First-principles data

Within r²SCAN, a (001)-oriented surface of Rh2CaB2 in Fddd (top layer Rh, then CaB2) is found to have a tensile surface stress averaged over directions of 0.8 N/m.
Within rVV10, Zr2S3Te in P3m1 (+1% biaxial strain in the (0001) plane) is found to have a lowest optical phonon at the zone centre (negative if imaginary) of 26.08 cm⁻¹.
GaSb(110) on a GeSe(001) substrate was studied in r²SCAN+rVV10 with HSE06 band edges, where its valence offset (film less substrate) equals 0.161 eV and its conduction offset (film less substrate) equals -0.556 eV.
Within r²SCAN, Mn4VTa in F-43m is found to have an absorption of a small sphere in water (400 to 700 nm) of 10 μm²/μm³ and an absorption of a small sphere in water (700 to 1350 nm) of 3.6 μm²/μm³.
CuZr2P in Amm2 was studied in r²SCAN, where its shear modulus equals 90.3 GPa, its Young's modulus equals 226 GPa, its Poisson ratio equals 0.25, its density equals 6.73 g/cm³, its hydrostatic bulk modulus equals 152 GPa and its universal anisotropy index equals 0.40.
Sr2BiSbO6 in C2/m was studied in r²SCAN, where its volume equals 14.8 Å³ per atom.
Within r²SCAN, AgPt4Ca2Si3 in P-4m2 is found to have an interband ε2 (0.5 eV) of 69, an interband ε2 (0.75 eV) of 40, an interband ε2 (1 eV) of 32, an interband ε2 (1.25 eV) of 23, an interband ε2 (1.5 eV) of 21 and an interband ε2 (2 eV) of 13.
TlMgP in P4/nmm was studied in LDA (remark: without LO-TO splitting), where its highest zone-center phonon equals 311 cm⁻¹.